crystal & space group & method & volume of the conventional unit cell (16 atoms) [Å³] \\
\hline
orthorhombic Mo2IrPt5 & Amm2, No. 38 & DFT-r2SCAN & 242.5 \\